DFT results

With PET-OMAD-S (machine-learned potential), we obtain for PbHg4S3Se2 [I4mm, tetragonal] a unit cell volume of 449.9 Å³ and a number of formula units Z of 2.

Calculations on zinc blende HgSe [F-43m, cubic] with SCAN yield a unit cell volume (8 atoms) of 233.2 Å³.